Task: estimate the DFT (r2SCAN) result for monoclinic La4IrCu in P21/m, no. 11.
Answer: number of 5d electrons per lanthanum atom in filled states 2.3, band center ε_5d − EF of occupied La states -1.59 eV, number of 4f electrons per lanthanum atom in filled states 0.1, band center ε_4f − EF of occupied La states -1.68 eV, number of 5d electrons per iridium atom in filled states 7.9 and band center ε_5d − EF of occupied Ir states -2.72 eV

Task: estimate the DFT (r2SCAN) result for ZrRh6Ge3P in P-6m2.
Answer: number of 4p electrons per germanium atom in filled states 2.7, band center ε_4p − EF of occupied Ge states -4.34 eV, number of 3p electrons per phosphorus atom in filled states 3.4 and band center ε_3p − EF of occupied P states -5.92 eV

Q: What does DFT (r2SCAN) give for cubic BaAl3Ge3 in Pm-3n, no. 223?
A: The number of 5p electrons per barium atom in filled states is 6.0, the band center ε_5p − EF of occupied Ba states is -14.71 eV, the number of 3p electrons per aluminum atom in filled states is 2.0, the band center ε_3p − EF of occupied Al states is -4.06 eV, the number of 4s electrons per germanium atom in filled states is 1.3 and the band center ε_4s − EF of occupied Ge states is -8.69 eV.

Task: estimate the r2SCAN+rVV10 result for rhombohedral Na3Y3NpTe8 in R-3m, no. 166.
Answer: number of 5p electrons per tellurium atom in filled states 4.7 and occupied Te 5p band centre relative to the VBM -1.66 eV

Task: estimate the r2SCAN+rVV10 result for monoclinic CoPtS4 in C2/m, no. 12.
Answer: number of 3d electrons per cobalt atom in filled states 7.6, band center ε_3d − EF of occupied Co states -1.77 eV, number of 5d electrons per platinum atom in filled states 8.2, band center ε_5d − EF of occupied Pt states -4.26 eV, number of 3p electrons per sulfur atom in filled states 4.4 and band center ε_3p − EF of occupied S states -3.66 eV

Q: What does DFT (r2SCAN) give for orthorhombic Sr2NiGe3 in Pmm2, no. 25?
A: The number of 3d electrons per nickel atom in filled states is 9.0, the band center ε_3d − EF of occupied Ni states is -1.65 eV, the number of 4s electrons per germanium atom in filled states is 1.5, the band center ε_4s − EF of occupied Ge states is -8.68 eV, the number of 4p electrons per germanium atom in filled states is 3.3 and the band center ε_4p − EF of occupied Ge states is -2.69 eV.

Task: estimate the DFT (r2SCAN) result for tetragonal Sr2Mg3In4Al in P-4m2, no. 115.
Answer: number of 5s electrons per indium atom in filled states 1.4, band center ε_5s − EF of occupied In states -5.50 eV, number of 5p electrons per indium atom in filled states 3.0, band center ε_5p − EF of occupied In states -1.99 eV, number of 3p electrons per aluminum atom in filled states 2.4 and band center ε_3p − EF of occupied Al states -2.82 eV

Task: estimate the r2SCAN+rVV10 result for CsBaAs3 in C2/m.
Answer: number of 4p electrons per arsenic atom in filled states 3.9 and occupied As 4p band centre relative to the VBM -2.67 eV

Q: What does DFT (r2SCAN) give for monoclinic Zr2Ir2SbAs in Pm, no. 6?
A: The number of 5p electrons per antimony atom in filled states is 3.5, the occupied Sb 5p band centre relative to the VBM is -3.59 eV, the number of 4s electrons per arsenic atom in filled states is 1.6, the occupied As 4s band centre relative to the VBM is -11.47 eV, the number of 4p electrons per arsenic atom in filled states is 3.7 and the occupied As 4p band centre relative to the VBM is -3.64 eV.

Q: What does DFT (r2SCAN) give for monoclinic Ca2Ta2O7 in P21, no. 4?
A: The number of 5d electrons per tantalum atom in filled states is 2.4, the occupied Ta 5d band centre relative to the VBM is -3.45 eV, the number of 2p electrons per oxygen atom in filled states is 5.0 and the occupied O 2p band centre relative to the VBM is -2.03 eV.

Task: estimate the DFT (r2SCAN) result for monoclinic CrRh6Ir2 in C2/m, no. 12.
Answer: number of 3d electrons per chromium atom in filled states 4.9, band center ε_3d − EF of occupied Cr states -2.30 eV, number of 4d electrons per rhodium atom in filled states 8.2, band center ε_4d − EF of occupied Rh states -3.19 eV, number of 5d electrons per iridium atom in filled states 7.8 and band center ε_5d − EF of occupied Ir states -3.61 eV

Task: estimate the DFT (r2SCAN) result for tetragonal Ti4AlGe7 in I-4m2, no. 119.
Answer: number of 4p electrons per germanium atom in filled states 2.8 and band center ε_4p − EF of occupied Ge states -3.89 eV